Calculated properties

We ran DFT-r2SCAN on Pd₄Ni₂P₃ (Amm2, No. 38) and found that its cell volume V (Z = 2) is 238.1 Å³ and its volume per atom is 13.23 Å³.
When PtZrSi (F4̄3m, No. 216) is calculated with optB88-vdW, the cell volume V is 231.4 Å³ and the number of atoms in the cell is 12.